Task: estimate the DFT (r2SCAN) result for tetragonal As3CuPd4Y2 (P-4m2, #115).
Answer: absorption of a small sphere in water (400 to 700 nm) 19 μm²/μm³ and absorption of a small sphere in water (700 to 1350 nm) 7.2 μm²/μm³

Q: What does DFT (r2SCAN) give for HfNiAl (P-62m)?
A: The absorption of a small sphere in water (400 to 700 nm) is 12 μm²/μm³ and the absorption of a small sphere in water (700 to 1350 nm) is 3.7 μm²/μm³.

Task: estimate the DFT (r2SCAN) result for Zr6FePd2 (P-62m).
Answer: absorption of a small sphere in water (400 to 700 nm) 14 μm²/μm³ and absorption of a small sphere in water (700 to 1350 nm) 4.4 μm²/μm³

Task: estimate the DFT (r2SCAN) result for cubic Al3Fe5 (Im-3m, #229).
Answer: absorption of a small sphere in water (400 to 700 nm) 19 μm²/μm³ and absorption of a small sphere in water (700 to 1350 nm) 6.8 μm²/μm³

Task: estimate the DFT (r2SCAN) result for monoclinic AuIr2Mg8 (C2/m, #12).
Answer: absorption of a small sphere in water (400 to 700 nm) 17 μm²/μm³ and absorption of a small sphere in water (700 to 1350 nm) 4.8 μm²/μm³

Q: What does DFT (r2SCAN) give for monoclinic Au3In2Pd (C2/m, #12)?
A: The absorption of a small sphere in water (400 to 700 nm) is 20 μm²/μm³ and the absorption of a small sphere in water (700 to 1350 nm) is 2.7 μm²/μm³.

Q: What does DFT (r2SCAN) give for trigonal C2Ga2Ti3V (P3m1, #156)?
A: The absorption of a small sphere in water (400 to 700 nm) is 13 μm²/μm³ and the absorption of a small sphere in water (700 to 1350 nm) is 4.8 μm²/μm³.

Q: What does DFT (r2SCAN) give for tetragonal Nb4Si3Ta (I4/mcm, #140)?
A: The absorption of a small sphere in water (400 to 700 nm) is 12 μm²/μm³ and the absorption of a small sphere in water (700 to 1350 nm) is 4.3 μm²/μm³.

Q: What does r2SCAN+rVV10 give for monoclinic BaBi3 (C2/m, #12)?
A: The absorption of a small sphere in water (400 to 700 nm) is 13 μm²/μm³ and the absorption of a small sphere in water (700 to 1350 nm) is 3.5 μm²/μm³.

Q: What does DFT (r2SCAN) give for rhombohedral Ca2La2Zn3 (R-3m, #166)?
A: The absorption of a small sphere in water (400 to 700 nm) is 27 μm²/μm³ and the absorption of a small sphere in water (700 to 1350 nm) is 6.7 μm²/μm³.

Task: estimate the DFT (r2SCAN) result for tetragonal Ca3Ga2Pd5 (P4/mbm, #127).
Answer: absorption of a small sphere in water (400 to 700 nm) 36 μm²/μm³ and absorption of a small sphere in water (700 to 1350 nm) 4.1 μm²/μm³

Q: What does DFT (r2SCAN) give for Mg8Pt2Ge (Immm)?
A: The absorption of a small sphere in water (400 to 700 nm) is 16 μm²/μm³ and the absorption of a small sphere in water (700 to 1350 nm) is 5.2 μm²/μm³.

Task: estimate the DFT (r2SCAN) result for Hf9InSn2 (P4/mmm).
Answer: absorption of a small sphere in water (400 to 700 nm) 16 μm²/μm³ and absorption of a small sphere in water (700 to 1350 nm) 4.1 μm²/μm³

Q: What does DFT (r2SCAN) give for monoclinic Ga3RuZr3 (C2/m, #12)?
A: The absorption of a small sphere in water (400 to 700 nm) is 16 μm²/μm³ and the absorption of a small sphere in water (700 to 1350 nm) is 5.7 μm²/μm³.

Task: estimate the DFT (r2SCAN) result for orthorhombic Ca4Cu3Ga (Pmm2, #25).
Answer: absorption of a small sphere in water (400 to 700 nm) 40 μm²/μm³ and absorption of a small sphere in water (700 to 1350 nm) 5.5 μm²/μm³

Q: What does DFT (r2SCAN) give for orthorhombic In3SnSr (Cmcm, #63)?
A: The absorption of a small sphere in water (400 to 700 nm) is 11 μm²/μm³ and the absorption of a small sphere in water (700 to 1350 nm) is 4.1 μm²/μm³.

Task: estimate the DFT (r2SCAN) result for ErTl3 (Pm-3m).
Answer: absorption of a small sphere in water (400 to 700 nm) 15 μm²/μm³ and absorption of a small sphere in water (700 to 1350 nm) 2.6 μm²/μm³

Task: estimate the DFT (r2SCAN) result for Zr2FeCo3 (R-3m).
Answer: absorption of a small sphere in water (400 to 700 nm) 11 μm²/μm³ and absorption of a small sphere in water (700 to 1350 nm) 3.6 μm²/μm³

Q: What does DFT (r2SCAN) give for hexagonal As2CoTi3Zr3 (P-62m, #189)?
A: The absorption of a small sphere in water (400 to 700 nm) is 13 μm²/μm³ and the absorption of a small sphere in water (700 to 1350 nm) is 4.7 μm²/μm³.

Task: estimate the DFT (r2SCAN) result for tetragonal Ag2ScZr (P4mm, #99).
Answer: absorption of a small sphere in water (400 to 700 nm) 16 μm²/μm³ and absorption of a small sphere in water (700 to 1350 nm) 4.9 μm²/μm³

Q: What does DFT (r2SCAN) give for monoclinic Ag6AlAu2 (C2/m, #12)?
A: The absorption of a small sphere in water (400 to 700 nm) is 26 μm²/μm³ and the absorption of a small sphere in water (700 to 1350 nm) is 2.2 μm²/μm³.

Q: What does DFT (r2SCAN) give for tetragonal Ag6AlMg2 (P42/mnm, #136)?
A: The absorption of a small sphere in water (400 to 700 nm) is 19 μm²/μm³ and the absorption of a small sphere in water (700 to 1350 nm) is 2.1 μm²/μm³.

Task: estimate the r2SCAN+rVV10 result for orthorhombic AuIn4S3 (Pmmn, #59).
Answer: absorption of a small sphere in water (400 to 700 nm) 16 μm²/μm³ and absorption of a small sphere in water (700 to 1350 nm) 9.3 μm²/μm³

Q: What does DFT (r2SCAN) give for tetragonal Au4La5Zn (P4/mmm, #123)?
A: The absorption of a small sphere in water (400 to 700 nm) is 31 μm²/μm³ and the absorption of a small sphere in water (700 to 1350 nm) is 6.4 μm²/μm³.

Task: estimate the DFT (r2SCAN) result for orthorhombic Cu4Ga4Zr3 (Immm, #71).
Answer: absorption of a small sphere in water (400 to 700 nm) 16 μm²/μm³ and absorption of a small sphere in water (700 to 1350 nm) 5.2 μm²/μm³

Q: What does DFT (r2SCAN) give for Ca5Ga2 (Ibam)?
A: The absorption of a small sphere in water (400 to 700 nm) is 23 μm²/μm³ and the absorption of a small sphere in water (700 to 1350 nm) is 5.0 μm²/μm³.

Q: What does DFT (r2SCAN) give for orthorhombic InSe2 (Cmcm, #63)?
A: The absorption of a small sphere in water (400 to 700 nm) is 8.8 μm²/μm³ and the absorption of a small sphere in water (700 to 1350 nm) is 4.7 μm²/μm³.

Q: What does DFT (r2SCAN) give for orthorhombic Ni2P3Pd4 (Amm2, #38)?
A: The absorption of a small sphere in water (400 to 700 nm) is 17 μm²/μm³ and the absorption of a small sphere in water (700 to 1350 nm) is 6.2 μm²/μm³.

Task: estimate the DFT (r2SCAN) result for Sc4Rh2PdAu (R-3m).
Answer: absorption of a small sphere in water (400 to 700 nm) 26 μm²/μm³ and absorption of a small sphere in water (700 to 1350 nm) 7.3 μm²/μm³

Q: What does DFT (r2SCAN) give for rhombohedral Ga4Pt2RhSr (R-3m, #166)?
A: The absorption of a small sphere in water (400 to 700 nm) is 22 μm²/μm³ and the absorption of a small sphere in water (700 to 1350 nm) is 6.0 μm²/μm³.

Task: estimate the DFT (r2SCAN) result for tetragonal Cu2Ge4NbZr (P4mm, #99).
Answer: absorption of a small sphere in water (400 to 700 nm) 11 μm²/μm³ and absorption of a small sphere in water (700 to 1350 nm) 3.2 μm²/μm³

Q: What does DFT (r2SCAN) give for Pd8Au2In (C2/m)?
A: The absorption of a small sphere in water (400 to 700 nm) is 19 μm²/μm³ and the absorption of a small sphere in water (700 to 1350 nm) is 4.0 μm²/μm³.